First-principles data

[SOGGA] Al3Ni2CoZr2Hf in Amm2, #38, (001) in-plane biaxial strain of +2%, no out-of-plane cell relaxation: D(E) averaged from about 0.2 eV below to about 0.2 eV above E_F = 0.725 states/eV per atom, strain-induced change in total energy = 12.29 meV per atom, average in-plane normal stress (+ tensile, − compressive) = 6.284 GPa
[r2SCAN] palmierite-type strontium orthophosphate, 300 K: κ_L along c in a single 100 nm grain = 1.8 W m⁻¹ K⁻¹